vdW-DF2 run on NbNi (space group #129) finished: electronic DOS in a window of about ±0.4 eV centered on the Fermi energy = 0.831 states/eV per atom